Computed values

Pt5SiAs (P4/mmm), in the Ni5SiAs lattice by GGA-PBEsol → softest optical mode frequency at q = 0 (negative if unstable) 107.5 cm⁻¹
monoclinic Y2O3 (C2/m), uniaxial strain ∥ [100]: +0.75% by SevenNet-0+D3(BJ) (machine-learned potential) → softest optical mode frequency at q = 0 (negative if unstable) 87.54 cm⁻¹